trigonal As2 Hg1 Na2 Ra3 S2 (P-3m1, no. 164) by DFT (r2SCAN) => unit cell volume (10 atoms) 336.4 Å³
trigonal Hg1 Mg1 S8 Zn6 (P3m1, no. 156) by DFT (PBEsol) => cell volume V 325.4 Å³, number of formula units Z 1
Ho5Ni2In4 (Pbam) by DFT (r2SCAN) => cell volume V (22 atoms) 500.1 Å³
rhombohedral tristrontium dibismuthide (R-3c, no. 167) by DFT (r2SCAN) => unit cell volume (hexagonal axes, Z = 6) 1391 Å³
tetragonal Bi8 Pd1 Rh2 Zn1 (I4/mmm, no. 139) by PET-OMat-S (machine-learned potential) => volume of the conventional unit cell 641.7 Å³, number of atoms in the cell 24, volume per atom 26.74 Å³
trigonal Pb1 S3 Sn2 (P-3m1, no. 164) by PET-MAD-S 1.6 (machine-learned potential) => cell volume V 152.8 Å³, number of atoms in the cell 6
B2 PdIn by DFT (PBEsol) => unit-cell volume (Z = 1) 34.27 Å³
VFe4Pd (F-43m) by DFT (r2SCAN) => unit cell volume 310.1 Å³, number of atoms in the cell 24
orthorhombic Cs2 O2 Pt1 (Immm, no. 71) by DFT (r2SCAN) => unit cell volume (Z = 2) 205.5 Å³
monoclinic Al1 S2 Tl1 (C2/c, no. 15) by hybrid DFT (HSE06) => unit cell volume 448.2 Å³, number of formula units Z 4, volume per atom 28.01 Å³
tetragonal Ca3 Cu2 I2 O4 (I4/mmm, no. 139) by r2SCAN+rVV10 => volume of the unit cell 384.8 Å³, number of formula units Z 2
rhombohedral Cd1 S6 Zn5 (R3, no. 146) by Stillinger-Weber (force field) => unit cell volume (hexagonal axes, 36 atoms) 742.1 Å³